Calculated properties

When BaCaPdSr$_2$ in P4/mmm is calculated with DFT-r2SCAN, the reflectance (450 nm) is 47 %, the reflectance (550 nm) is 50 %, the reflectance (633 nm) is 53 % and the reflectance (650 nm) is 54 %.
We ran DFT-r2SCAN on H$_4$PtTl in C2/c and found that its reflectance (450 nm) is 24 %, its reflectance (550 nm) is 22 %, its reflectance (633 nm) is 23 % and its reflectance (650 nm) is 23 %.